Rb2MnO4 (space group Pnma, No. 62) by r2SCAN+U -> minimum Mn–O interatomic distance 1.64 Å, minimum Rb–O interatomic distance 2.82 Å
RhGa2 (space group Cmcm, No. 63) by r2SCAN meta-GGA -> ħω_p (intraband, unscreened) 4.20 eV, lowest principal unscreened plasma frequency 2.80 eV, energy of the lowest-lying plasmon 16.67 eV, solar absorptance α_s (opaque) 47 %, visible light transmittance of a 10 nm film 27 %, spectral width of the hyperbolic regime 0.00 eV
Li2TiI6 (space group R-3, No. 148) by r2SCAN+D3(BJ) -> V/N 32.4 Å³/atom
MgTi2TaO6 (space group R3, No. 146), -0.8% biaxial strain in the (0001) plane by r2SCAN meta-GGA -> V/N 10.6 Å³/atom
CaLa2HfP4 (space group P2/m, No. 10) by r2SCAN meta-GGA -> stiffness matrix element C11 154 GPa, stiffness matrix element C12 42.7 GPa, stiffness matrix element C13 55.8 GPa, stiffness matrix element C22 146 GPa, stiffness matrix element C23 54.0 GPa, stiffness matrix element C33 138 GPa
ordered Ba3As0.5P1.5 (space group R3, No. 146) by r2SCAN+SOC -> energy separation of the spin-split valence bands 0.00 meV, spin-splitting coefficient α_VB 0.07 eV Å, spin-splitting energy ΔE (CB) 0.00 meV
MoCrIr2 (space group P4/mmm, No. 123) by r2SCAN meta-GGA -> V_zz(Cr) -1.01 ×10²¹ V/m², η_Q(Cr) 0.00, modulus of the chromium nuclear quadrupole coupling e²Qq/h 3.66 MHz, maximum chromium nuclear quadrupole resonance (NQR) frequency 1.83 MHz
amorphous In41Sn39Zr20 oxide by r2SCAN with HSE06's shift (remark: a learned potential made the glass) -> refractive index at 633 nm 2.094
Y3C2Bi (space group P63/mmc) by r2SCAN meta-GGA -> ħω_p (intraband, unscreened) 4.05 eV, lowest principal unscreened plasma frequency 0.72 eV, energy of the lowest-lying plasmon 13.70 eV, solar absorptance α_s (opaque) 54 %, visible light transmittance of a 10 nm film 36 %, spectral width of the hyperbolic regime 0.37 eV
cubic Rb2Se, valence-band holes by r2SCAN+SOC (remark: The holes are so heavy that they may hop rather than move in bands, which the calculation assumes) -> thermopower at 300 K for a doping level of 1e+18 cm⁻³ 751 uV/K, thermopower at 300 K for a doping level of 1e+19 cm⁻³ 553 uV/K, thermopower at 300 K for a doping level of 1e+20 cm⁻³ 356 uV/K, thermopower at 300 K for a doping level of 1e+21 cm⁻³ 170 uV/K
BaLaAuSeS2 (space group Cmcm, No. 63), strontium substituting for gold by r2SCAN+rVV10 with HSE06 band edges -> no. of unpaired e⁻ (charge +1) 0.00, no. of unpaired e⁻ (charge 0) 1, no. of unpaired e⁻ (charge -1) 0.00
La2Pt4InSi3 (space group P-4m2, No. 115), neutral silicon vacancy (4-fold site), 30-atom cell by r2SCAN meta-GGA -> average outward displacement of the defect's nearest neighbors 0.282 Å, largest host-atom relaxation distance 0.289 Å